Calculated properties

hexagonal Ag2O; GGA-PBEsol; volume of the unit cell (Z = 1) 41.02 Å³
Sc4O5 (space group I4/m); r²SCAN; cell volume (18 atoms) 209.2 Å³; volume per atom 11.62 Å³
Ga1 Ni1 Te2 (space group No. 12); r2SCAN+rVV10; conventional cell volume (Z = 4) 393.0 Å³
Al4 Co1 Sc1 (space group No. 51); r²SCAN; cell volume V (Z = 2) 190.2 Å³
Ni1 Os1 Sb4 (space group No. 14); r²SCAN; unit cell volume (12 atoms) 261.0 Å³; volume per atom 21.75 Å³
Sr5Ag4Zn (space group P4/mmm); r²SCAN; unit cell volume 295.2 Å³; number of formula units Z 1; volume per atom 29.52 Å³
Al4 Ni3 Pt1 (space group No. 229); OFR2; unit cell volume (Z = 2) 199.0 Å³
Ga2 N7 Sc2 Y3 (space group No. 166); PET-MAD-S 1.6 (machine-learned potential); unit cell volume (hexagonal axes) 509.7 Å³; number of atoms in the cell 42
Ge3 W1 Zr4 (space group No. 140); r2SCAN+rVV10; conventional cell volume 585.5 Å³; number of formula units Z 4
Ge3 Li1 P3 (space group No. 26); LDA; volume of the conventional unit cell 269.4 Å³; number of atoms in the cell 14
Mg2 Pb2 Se1 Te3 (space group No. 42); GGA-PBE; unit-cell volume (32 atoms) 1271 Å³; volume per atom 39.72 Å³
Mg6 O12 Se1 Te1 (space group No. 148); GGA-PBEsol; conventional cell volume (hexagonal axes) 643.1 Å³; number of formula units Z 3
Cr1 Mn3 S4 (space group No. 31); r²SCAN; unit cell volume (16 atoms) 338.2 Å³
rock-salt LaSb; RPBE; cell volume (Z = 4) 289.0 Å³
MnGeP2 (space group I-42d); MS2; conventional cell volume 325.0 Å³; number of atoms in the cell 16
Ge1 Hf1 Si3 Ti1 (space group No. 5); GGA-PBEsol; unit cell volume 183.5 Å³; number of formula units Z 2
Mo1 Nb1 V1 (space group No. 156); LDA; volume of the conventional unit cell 44.54 Å³; number of formula units Z 1
Mg2ZnS3 (space group P63/mcm); PBEsol+U; conventional cell volume (12 atoms) 218.9 Å³
Al2 Co1 Ti2 (space group No. 107); vdW-DF3-opt2; cell volume (10 atoms) 143.8 Å³
Se7 Sn1 (space group No. 1); r2SCAN+rVV10; cell volume V (72 atoms) 2089 Å³
C1 I1 N1 (space group No. 59); vdW-DF3-opt1; unit cell volume 149.9 Å³; number of formula units Z 2; volume per atom 24.98 Å³
As3 C1 Zr5 (space group No. 193); r²SCAN; cell volume V 313.6 Å³; number of formula units Z 2
Ge1 O4 Ti1 (space group No. 113); GGA-PBEsol; volume of the unit cell (Z = 2) 118.9 Å³
BaZnLa2O5 (space group Immm); MACE-MPA-0 (machine-learned potential); unit cell volume 288.6 Å³; number of formula units Z 2; volume per atom 16.03 Å³
O4 Si1 Ti1 (space group No. 216); SevenNet-l3i5 (machine-learned potential); unit cell volume 503.8 Å³; number of atoms in the cell 24
Ag1 Cu1 Hf4 (space group No. 12); GGA-PBEsol; unit cell volume (Z = 2) 227.6 Å³
Pd3Ga7 (space group Im-3m); PET-OMat-S (machine-learned potential); cell volume (40 atoms) 713.8 Å³
Ba2Lu6S11 (space group C2/m); r2SCAN+rVV10; unit cell volume (38 atoms) 919.6 Å³
Ag2 Ge1 S2 Te1 (space group No. 44); PBE0-1/3+SOC; cell volume V 304.9 Å³; number of formula units Z 2
Li1 N1 S1 Sr2 (space group No. 123); SevenNet-l3i5 (machine-learned potential); cell volume V 106.8 Å³; number of atoms in the cell 5
Ca3Mg2Cu2As4 (space group P-3m1); HSE; volume of the conventional unit cell 236.5 Å³; number of atoms in the cell 11
Ag1 Al2 Au1 La8 (space group No. 139); BEEF-vdW; unit cell volume (Z = 2) 739.0 Å³